rhombohedral Ga₇N₃Sb₄ (space group R3); PET-OMAD-S (machine-learned potential); unit cell volume (hexagonal axes, Z = 3): 809.0 Å³
orthorhombic TaNb₂ intermetallic (space group Cmcm); HSE06; unit cell volume: 215.3 Å³; number of formula units Z: 4; volume per atom: 17.94 Å³
orthorhombic cadmium sulfate (space group Cmcm); r2SCAN; unit cell volume (24 atoms): 292.8 Å³
WMoSi4 (space group C2/m); PBEsol; unit cell volume: 160.0 Å³; number of formula units Z: 2